When monoclinic Ba₂Bi₂O₅(10-1) with a fluorite-type PtIn₂(111) overlayer is calculated with r2SCAN+rVV10 (remark: this method failed a lab check: work of separation), the ideal work of separation is 0.659 J/m^2.
When tetragonal TaTe₄(100) with a bcc Na(100) overlayer, coincidence cell 2 is calculated with r2SCAN+rVV10, the ideal work of separation is 1.16 J/m^2, the shortest interatomic distance across the interface is 2.98 Å and the ΔΦ (Na relative to TaTe₄) is -2.17 eV.
When Pm-3m MgAg(100) on P4/nmm PaAs2(001) is calculated with r2SCAN+rVV10, the ideal work of separation is 1.46 J/m^2, the shortest interatomic distance across the interface is 2.52 Å and the ΔΦ (MgAg relative to PaAs₂) is -0.49 eV.
We ran r2SCAN+rVV10 on P-4m2 Si3Ge(112) [diamond structure (110)] on P63/mmc MoS2(0001) and found that its ideal work of separation is 0.26 J/m^2, its shortest interatomic distance across the interface is 2.47 Å and its dipole-induced potential shift at the interface is -0.23 eV.
When P63/mmc AuSn(10-11) on Fm-3m SrS(100) is calculated with r2SCAN+rVV10 (remark: this method failed a lab check: work of separation), the ideal work of separation is 0.771 J/m^2.
We ran r2SCAN+rVV10 on monoclinic ScNbO₄(010) with an orthorhombic ScAlN₂(010) [wurtzite (10-10)] overlayer and found that its ideal work of separation is 1.75 J/m^2, its shortest interatomic distance across the interface is 2.13 Å and its dipole-induced potential shift at the interface is -0.905 eV.
When Imma BaAg2(121) on Pm-3m TmMg(110) is calculated with r2SCAN+rVV10, the ideal work of separation is 1.52 J/m^2, the shortest interatomic distance across the interface is 2.69 Å and the ΔΦ (BaAg₂ relative to TmMg) is -1.22 eV.
When fcc Co(111) with a rhombohedral Sb(0001) overlayer is calculated with r2SCAN+rVV10, the ideal work of separation is 1.66 J/m^2, the shortest interatomic distance across the interface is 2.63 Å and the ΔΦ (Sb relative to Co) is -1.02 eV.